Computed values

r²SCAN+rVV10 run on F8 O5 Sb6 (space group P1, #1) finished: effective electron mass at 2° to the a direction = 0.95 m₀, conduction-band effective mass at 8° from the c axis = 4.7 m₀, conduction-band effective mass 6° off the ac-plane normal = 16 m₀